Co₂MoB₄ (space group Immm) by r²SCAN → temperature coefficient of resistivity at 300 K 0.45 % per K, electrical resistivity at 77 K 0.82 μΩ-cm, 8 nm wire resistivity at 300 K along the best of three axes 20 μΩ-cm, current-weighted average electron MFP ⟨ℓ⟩ at 300 K 15 nm, transport relaxation time τtr (Drude model, 300 K) 28 fs, electronic thermal conductivity κe at 300 K estimated using the Wiedemann-Franz law 65 W/m-K
Pd₅BaGe₂ (space group Immm) by r²SCAN → ΔEf -0.60 eV per atom